Ag1 Sr2 Zn1 in Amm2 was studied in DFT (r2SCAN), where its unit cell volume equals 253.2 Å³ and its number of formula units Z equals 2.

Within DFT (r2SCAN), Sn3PO4F3 in R3 is found to have a unit cell volume (hexagonal axes) of 574.5 Å³ and a number of atoms in the cell of 33.

Within SevenNet-l3i5 (machine-learned potential), MnFe3Al2B4 in Cm is found to have a unit cell volume of 182.9 Å³, a number of atoms in the cell of 20 and a volume per atom of 9.143 Å³.

Cd4 La3 Pt4 in Immm was studied in PET-OMAD-S (machine-learned potential), where its unit cell volume (22 atoms) equals 497.7 Å³ and its volume per atom equals 22.62 Å³.

Cr2 Si1 in Pnma was studied in DFT (r2SCAN), where its unit cell volume (12 atoms) equals 156.6 Å³ and its volume per atom equals 13.05 Å³.

Co6 Nb1 Ni5 in Cmmm was studied in DFT-PBEsol, where its unit cell volume equals 264.0 Å³ and its number of atoms in the cell equals 24.

Ni2 O8 V2 Zn1 in Cmce was studied in hybrid DFT (HSE06), where its unit cell volume equals 564.5 Å³, its number of formula units Z equals 4 and its volume per atom equals 10.86 Å³.

Within r2SCAN+D4, beta-tellurium dioxide in Pbca is found to have a unit cell volume of 370.3 Å³, a number of atoms in the cell of 24 and a volume per atom of 15.43 Å³.

Within DFT-PBE, Ta3AlC2 MAX phase is found to have a unit cell volume of 160.3 Å³, a number of formula units Z of 2 and a volume per atom of 13.36 Å³.

Within DFT-PBE, CuPt-ordered In0.5Ga0.5P in R3m is found to have a unit cell volume (hexagonal axes, 12 atoms) of 283.8 Å³.

CdCl2-type cobalt chloride was studied in DFT (LDA), where its unit cell volume (hexagonal axes) equals 162.8 Å³, its number of formula units Z equals 3 and its volume per atom equals 18.09 Å³.

Within DFT (r2SCAN), Ba1 In1 Mg1 in Pnma is found to have a unit cell volume of 401.6 Å³ and a number of formula units Z of 4.